Computed values

Within a learned potential, harmonic, at constant volume, without any electrons' part, on a structure that the potential relaxed and DFT didn't, Sc2Pt6Ga15 in Cmcm (element: Sc) is found to have a harmonic vibrational heat capacity at T = 298 K using a machine-learning force field (MLFF) of 545 J/(mol K).
Within r²SCAN, Sr3Pd6As4P2 in Immm is found to have an E_above_hull of 0.0 meV per atom, an energy of cohesion of 4.08 eV/atom, a DOS(EF) of 0.37 per eV per atom, a band-structure Sommerfeld coefficient γ_band of 12.9 mJ/(mol K²) and a mass per unit volume of 7.28 g/cm3.
Within r2SCAN+DMFT at 600 K with a fixed double counting, CoRh2 in Pnma (double counting: fixed, bands: r2scan, kelvin: 600) is found to have a smaller of the magnetic-ion shares of the valence and conduction band edge states in DMFT, taken as 0 when no gap exists or a wide band sets it of 0.00 % and an electronic heat capacity coefficient by DMFT of 24.6 mJ/(mol K²).
Mg6PdCu in I4/mmm was studied in r²SCAN, where its E_above_hull equals 41 meV per atom, its energy of cohesion equals 2.49 eV/atom, its DOS(EF) equals 0.28 per eV per atom, its band-structure Sommerfeld coefficient γ_band equals 5.36 mJ/(mol K²) and its mass per unit volume equals 3.49 g/cm3.
TaCo2Ir in P4/mmm was studied in r²SCAN, where its E_above_hull equals 12 meV per atom, its energy of cohesion equals 6.45 eV/atom, its DOS(EF) equals 0.56 per eV per atom, its band-structure Sommerfeld coefficient γ_band equals 5.32 mJ/(mol K²), its mass per unit volume equals 15.67 g/cm3 and its ΔHf (incl. SOC) equals -0.321 eV/atom.
Fe6GaB2 in Immm was studied in r²SCAN, where its E_above_hull equals 77 meV per atom, its energy of cohesion equals 4.93 eV/atom, its DOS(EF) equals 0.47 per eV per atom, its band-structure Sommerfeld coefficient γ_band equals 9.99 mJ/(mol K²) and its mass per unit volume equals 7.58 g/cm3.
FeCuSi in P6_3/mmc was studied in PBEsol+DMFT (remark: not the ground state), where its Sommerfeld coefficient γ equals 13.593 mJ/(mol K²).
Mn5Si2 in C2/m was studied in PBEsol+DMFT, where its Sommerfeld coefficient γ equals 96.18 mJ/(mol K²).
EuZnSn in Pnma was studied in r²SCAN, where its E_above_hull equals 8 meV per atom, its energy of cohesion equals 2.92 eV/atom, its DOS(EF) equals 0.30 per eV per atom, its band-structure Sommerfeld coefficient γ_band equals 2.13 mJ/(mol K²), its mass per unit volume equals 7.49 g/cm3 and its ΔHf (incl. SOC) equals -0.623 eV/atom.
Within r²SCAN, Al2GeO4(OH)2 in C2/c is found to have a CV,m at 50 K of 9 J/(mol K), a CV,m at 100 K of 42 J/(mol K), a CV,m at 200 K of 116 J/(mol K), a CV,m at 298 K of 165 J/(mol K), a CV,m at 600 K of 226 J/(mol K) and a CV,m at 1000 K of 248 J/(mol K).
Yb3Co4Ge13 in Pm-3n was studied in r²SCAN, where its E_above_hull equals 56 meV per atom, its energy of cohesion equals 4.04 eV/atom, its DOS(EF) equals 0.60 per eV per atom, its band-structure Sommerfeld coefficient γ_band equals 28.2 mJ/(mol K²), its mass per unit volume equals 8.57 g/cm3 and its ΔHf (incl. SOC) equals -0.280 eV/atom.
Within r²SCAN, Mn6FeIr in P4/mmm is found to have an E_above_hull of 23 meV per atom, an energy of cohesion of 4.05 eV/atom, a DOS(EF) of 0.41 per eV per atom, a band-structure Sommerfeld coefficient γ_band of 7.76 mJ/(mol K²), a mass per unit volume of 8.79 g/cm3 and a ΔHf (incl. SOC) of -0.156 eV/atom.